Computed values

KCo4S4 in Cmmm
functional: r²SCAN
volume of the unit cell (Z = 2): 371.3 Å³
volume per atom: 20.63 Å³

(NH₄)₂C₄O₆N₈·2H₂O in No. 2
functional: r²SCAN+rVV10
conventional cell volume: 306.7 Å³
number of atoms in the cell: 34

FeO₂ in No. 141
functional: r²SCAN
volume of the conventional unit cell: 267.6 Å³
number of atoms in the cell: 24

InMg₂Sr in No. 63
functional: r²SCAN
conventional cell volume: 459.2 Å³
number of formula units Z: 4

Ru₄OsCrTa₆ in No. 71
functional: HSE
cell volume V: 370.1 Å³
number of formula units Z: 2

MgHPO₃·H₂O in No. 40
functional: r²SCAN+U+rVV10
unit cell volume (Z = 4): 347.8 Å³

NaHF2 in I4/mcm
functional: GGA-PBEsol
conventional cell volume (16 atoms): 158.4 Å³

Zn₂STe in No. 156
functional: r²SCAN
volume of the unit cell: 95.72 Å³
number of formula units Z: 1

TaCr₃Cu₂S₈ in No. 166
functional: r²SCAN
remark: not the ground state
volume of the unit cell (hexagonal axes): 738.2 Å³
number of atoms in the cell: 42
volume per atom: 17.58 Å³

Al₃Sc₂Tm₃O₁₂ garnet
functional: r²SCAN
volume of the unit cell: 1824 Å³
number of formula units Z: 8

Au₂RbCs₃As₂ in No. 6
functional: r²SCAN
unit cell volume: 289.2 Å³
number of formula units Z: 1

Cs2Ga2TeS3 in Cm
functional: r²SCAN+rVV10
unit cell volume (16 atoms): 525.9 Å³